{"formula": "CsVSiO4", "sg": "P63", "xc": "PBE+U", "unit cell volume (Z = 2) [Å³]": 255.6}
{"formula": "Ni3Ga2Sn2", "sg": "C2/m", "xc": "PBE", "conventional cell volume (14 atoms) [Å³]": 233.6}
{"formula": "Mg4TiSnO8", "sg": "P2/m", "xc": "MACE-MPA-0+D3(BJ) (machine-learned potential)", "unit cell volume (Z = 1) [Å³]": 151.3}
{"formula": "wurtzite GaP", "sg": "P63mc", "xc": "PET-OMat-S+D3(BJ) (machine-learned potential)", "volume of the conventional unit cell [Å³]": 80.80, "number of atoms in the cell": 4}